DFT results

compound & space group & functional & result \\
\hline
AcAg2 & P6/mmm & DFT-r2SCAN & ε2^inter(3 eV) 3.4; ε2^inter(5 eV) 4.6 \\
niobium(IV) selenide & R3̄m, no. 166 & r²SCAN+rVV10 & ε2^inter(3 eV) 4.0; ε2^inter(5 eV) 13 \\
Pd9PtZn2 & P4/mmm & DFT-r2SCAN & ε2^inter(0.5 eV) 113; ε2^inter(0.75 eV) 86; ε2^inter(1 eV) 62; ε2^inter(1.25 eV) 38; ε2^inter(1.5 eV) 27; ε2^inter(2 eV) 17 \\
Mn₂Pd₈S & P4/mmm, no. 123 & DFT-r2SCAN & ε2^inter(0.5 eV) 67; ε2^inter(0.75 eV) 52; ε2^inter(1 eV) 37; ε2^inter(1.25 eV) 35; ε2^inter(1.5 eV) 29; ε2^inter(2 eV) 21 \\
Ba2Pt & R-3m & r²SCAN+rVV10 & ε2^inter(3 eV) 3.1; ε2^inter(5 eV) 4.0 \\
V6NiSb & Pm-3 & DFT-r2SCAN & ε2^inter(3 eV) 19; ε2^inter(5 eV) 9.2 \\
AlNi₆Si & P4/mmm, no. 123 & DFT-r2SCAN & ε2^inter(0.5 eV) 33; ε2^inter(0.75 eV) 61; ε2^inter(1 eV) 71; ε2^inter(1.25 eV) 62; ε2^inter(1.5 eV) 49; ε2^inter(2 eV) 26 \\
BLuRh₃ & Pm3̄m, no. 221 & DFT-r2SCAN & ε2^inter(0.5 eV) 18; ε2^inter(0.75 eV) 14; ε2^inter(1 eV) 16; ε2^inter(1.25 eV) 15; ε2^inter(1.5 eV) 16; ε2^inter(2 eV) 27 \\
WNiPt6 & I4/mmm & DFT-r2SCAN & ε2^inter(3 eV) 18; ε2^inter(5 eV) 6.2 \\
CaScCu2 & P4/mmm & DFT-r2SCAN & ε2^inter(3 eV) 6.0; ε2^inter(5 eV) 6.7 \\
GaInMg₄ & P4/mmm, no. 123 & DFT-r2SCAN & ε2^inter(0.5 eV) 66; ε2^inter(0.75 eV) 32; ε2^inter(1 eV) 13; ε2^inter(1.25 eV) 6.9; ε2^inter(1.5 eV) 3.7; ε2^inter(2 eV) 4.0 \\
MgZn11Al & C2/m & DFT-r2SCAN & ε2^inter(0.5 eV) 165; ε2^inter(0.75 eV) 129; ε2^inter(1 eV) 88; ε2^inter(1.25 eV) 66; ε2^inter(1.5 eV) 53; ε2^inter(2 eV) 31 \\
C₅Nb₅Sc & C2/m, no. 12 & DFT-r2SCAN & ε2^inter(3 eV) 15; ε2^inter(5 eV) 12 \\
CuLa₂Rh₃Si₄ & P4̄m2, no. 115 & DFT-r2SCAN & ε2^inter(3 eV) 9.5; ε2^inter(5 eV) 8.1 \\
Ba2Pt4In3Ge & P-4m2 & DFT-r2SCAN & ε2^inter(0.5 eV) 72; ε2^inter(0.75 eV) 38; ε2^inter(1 eV) 42; ε2^inter(1.25 eV) 33; ε2^inter(1.5 eV) 22; ε2^inter(2 eV) 14 \\
Fe₃Ni & P4/mmm, no. 123 & DFT-r2SCAN & ε2^inter(3 eV) 14; ε2^inter(5 eV) 5.7 \\